PbSiTeO6 in P-6c2 | mBEEF | unit cell volume (18 atoms) 237.0 Å³
IrCu4Ag in P3m1 | BEEF-vdW | unit cell volume 83.48 Å³ | number of atoms in the cell 6
Fe3Ge in Pm-3n | DFT (PBEsol) | unit cell volume (Z = 2) 93.30 Å³ | volume per atom 11.66 Å³
zinc-blende mercury sulfide | DFT (PBEsol) | unit cell volume (Z = 4) 204.7 Å³ | volume per atom 25.59 Å³